First-principles data

SevenNet-0 (machine-learned potential) gives tetragonal hafnium(IV) oxide a unit cell volume of 67.68 Å³, a number of atoms in the cell of 6 and a volume per atom of 11.28 Å³.